Computed values

Sc2TiB4O [R-3m], spin-orbit: if heavy by phonons alone in r2SCAN, at 300 K → ρ_ph(300 K) 18.21 uOhm cm, electron MFP at 300 K (r²SCAN, incl. SOC correction if any) 12.5 nm